Calculated properties

Gd2OS2 (space group P21/c) was studied in hybrid DFT (HSE06) (remark: other calculations of this phase find no net moment), where its net moment equals 14.0 μB/formula unit.
KV4O8 (space group I4/m, tetragonal) was studied in hybrid DFT (HSE06), where its magnetic moment per formula unit equals 5.00 μB.
Within PBEsol+SOC, CoNiCu3Al5 (space group P4mm) (remark: another spin order may be lower) is found to have a net magnetisation per formula unit of 0.51 μ_B.
Within DFT-PBEsol, ScTi14FeC15H (space group I-4m2) is found to have a magnetic moment of 1.3 μB/formula unit.
Within DFT (r2SCAN), Sr8Al12O21Te2 (space group P1, triclinic) is found to have a total spin moment per formula unit of 0.00 μB.
Within DFT (r2SCAN), Na5PuO6 (space group C2/m) is found to have a magnetic moment of 1.00 μB per formula unit.
Within PBE+U, NiSO4·H2O (space group C2/c, monoclinic) (remark: in its own antiferromagnetic order) is found to have a total spin moment of 0.00 μB/formula unit.
Ca4SiO2 (space group C2/m, monoclinic) was studied in DFT (r2SCAN), where its magnetic moment per formula unit equals 0.00 μB.
Within DFT-PBEsol, CrIr3Si4 (space group R3, rhombohedral) (remark: another spin order may be lower) is found to have a net magnetisation per formula unit of 0.69 μ_B.
HfCr2Ta3N6 (space group Pmm2, orthorhombic) was studied in DFT-PBE (remark: another spin order may be lower), where its total spin moment equals 5.30 μB/formula unit.
Co2PtPd (space group Pmmm, orthorhombic) was studied in rSCAN (remark: another spin order may be lower), where its magnetic moment equals 4.95 μB/formula unit.
Within DFT (r2SCAN), CoMnFeO4 (space group C2/c, monoclinic) is found to have a net moment per formula unit of 5.89 μB.